Computed values

With SG4, we obtain for Zn4BaGeSi2 [P4/mmm] a cell volume V (8 atoms) of 149.9 Å³ and a volume per atom of 18.74 Å³.
Calculations on Ag2PdO [Cmcm] with r²SCAN yield a conventional cell volume (16 atoms) of 237.5 Å³.